DFT results

compound, space group, theory, absolute energy difference between the majority- and minority-spin VBMs [eV], spectral weight of the quasiparticle peak at the VBM, QP renormalization factor Z_CBM
manganese chromate, Cmcm, GW (G0W0 from r2SCAN), 2.53, 0.67, 0.65